DFT results

Within r²SCAN, harmonic, Ga₂SrAs₂O₇ (space group R32) (element: O) is found to have a ratio of the lowest phonon gap's upper edge to its lower (1 if there is no gap) by r2SCAN of 1.61, a zero-point energy by r2SCAN of 64.7 meV per atom, a mean frequency of O's vibrations by r2SCAN of 439 cm⁻¹ and a mean force constant of O by r2SCAN of 244 N/m.